Calculated properties

compound	space group	method	result
Na₃Th(PO₄)(P₂O₇)	P-1	r2SCAN	Froehlich coupling parameter of the electron polaron 44.8; ⟨ħω_LO⟩ 51 meV
La₂O₂(SeO₄)	C2/c	r2SCAN	Froehlich coupling parameter of the electron polaron 2.66; electron polaron binding energy 148 meV; polaron mass for electrons 1.2 mₑ; hole–LO-phonon Fröhlich coupling αh 7.15; ⟨ħω_LO⟩ 54 meV